Computed values

SnPbZnMgS4 (P2/m)
functional: GGA-PBEsol
remark: doubtful: the cell and its end members may not have kept one structure
energy of mixing ΔE_mix (reference states: Mg2PbSnS4 and Zn2PbSnS4, both in space group P2/m): 6.409 meV/atom